DFT results

formula  functional  γ_int [J/m²]
Pt2Sn3/CdZnTe2(110)  r²SCAN  0.82
ErSi on BP(001)  r²SCAN  0.71